Simulation summary

We ran DFT-r2SCAN on Y3CmS6 [P21/m] and found that its hole mass (at 2° from [10−1]) is 0.36 m_e, its hole mass (along b) is 1.6 m_e and its hole mass (at 3° from [101]) is 2.1 m_e.

We ran DFT-r2SCAN on NaCO2Br [C2/m] and found that its hole mass (along b) is 1.2 m_e and its hole mass (along a) is 1.2 m_e.

We ran r2SCAN+rVV10 on CaCdBr4 [C2/m] and found that its hole mass (at 4° from the normal to the bc plane) is 1.1 m_e, its hole mass (at 4° from c) is 4.5 m_e and its hole mass (along b) is 6.0 m_e.

We ran DFT-r2SCAN on Bi2Cu(SeO3)4 [P21/c] and found that its hole mass (at 4° from a) is 10 m_e and its hole mass (at 4° from the normal to the ab plane) is 30 m_e.

When monoclinic wolframite-type copper tungstate [P2/c] is calculated with DFT-r2SCAN, the hole mass (at 31° from c) is 1.1 m_e and the hole mass (at 31° from the normal to the bc plane) is 5.9 m_e.

We ran DFT-r2SCAN on NaSm2CuS4 [Cmcm] and found that its hole mass (along a) is 0.44 m_e, its hole mass (along c) is 1.7 m_e and its hole mass (along b) is 11 m_e.

When C17H16O5 [P-1] is calculated with r2SCAN+rVV10, the hole mass (at 8° from [110]) is 15 m_e, the hole mass (at 19° from the normal to the ab plane) is 22 m_e and the hole mass (at 18° from [1−10]) is 48 m_e.

We ran DFT-r2SCAN on CdRuTeO6 [P-31c] and found that its hole mass (in the ab plane) is 2.3 m_e.

We ran DFT-r2SCAN on Ba10(PO4)6S [P-3] and found that its hole mass (in the ab plane) is 15 m_e and its hole mass (along c) is 28 m_e.

We ran DFT-r2SCAN on orthorhombic langbeinite-type thallium cadmium sulfate and found that its hole mass (along c) is 12 m_e, its hole mass (along a) is 13 m_e and its hole mass (along b) is 16 m_e.

We ran DFT-r2SCAN on Y3Si6N11 [P4bm] and found that its hole mass (in the ab plane) is 2.9 m_e and its hole mass (along c) is 0.88 m_e.

We ran DFT-r2SCAN on K3In3OsO8 [R-3m] and found that its hole mass (in the ab plane) is 6.1 m_e.

When NaAgCu2Cl4 [I-42m] is calculated with DFT-r2SCAN, the hole mass (in the ab plane) is 2.5 m_e and the hole mass (along c) is 6.6 m_e.

When AmB2O4Cl [P-1] is calculated with DFT-r2SCAN, the hole mass (at 13° from c) is 19 m_e and the hole mass (at 13° from the normal to the bc plane) is 24 m_e.

When Ca2LaAgTe4 [P2/m] is calculated with r2SCAN+rVV10, the hole mass (along b) is 0.36 m_e, the hole mass (along [101]) is 0.92 m_e and the hole mass (at 2° from [10−1]) is 8.4 m_e.

We ran DFT-r2SCAN on Sr3P2S8 [P-3m1] and found that its hole mass (in the ab plane) is 0.51 m_e.

We ran DFT-r2SCAN on Li4CeO4 [Cmcm] and found that its hole mass (along c) is 1.0 m_e, its hole mass (along a) is 2.0 m_e and its hole mass (along b) is 7.4 m_e.

We ran r2SCAN+U on NiCo3O8 [Cmc21] and found that its hole mass (along c) is 3.3 m_e and its hole mass (along a) is 20 m_e.

We ran r2SCAN+U on Ca2Fe7O11 [C2/m] and found that its hole mass (along b) is 1.7 m_e.

When trifluorosulfonium tetrafluoroborate [Pnma] is calculated with r2SCAN+rVV10, the hole mass (along b) is 4.8 m_e.

When alumina [Pbca] is calculated with DFT-r2SCAN, the hole mass (along c) is 1.9 m_e, the hole mass (along a) is 3.2 m_e and the hole mass (along b) is 3.9 m_e.

We ran DFT-r2SCAN on Tl2Cr2GeS6 [C2/m] and found that its hole mass (normal to the ab plane) is 0.27 m_e, its hole mass (along a) is 1.7 m_e and its hole mass (along b) is 3.5 m_e.

We ran r2SCAN+rVV10 on KF·2H2O [Pmc21] and found that its hole mass (along c) is 3.9 m_e, its hole mass (along b) is 11 m_e and its hole mass (along a) is 11 m_e.

We ran r2SCAN+rVV10 on K2MgHfTe4 [P2/m] and found that its hole mass (along b) is 0.22 m_e, its hole mass (at 9° from a) is 1.4 m_e and its hole mass (at 9° from the normal to the ab plane) is 3.7 m_e.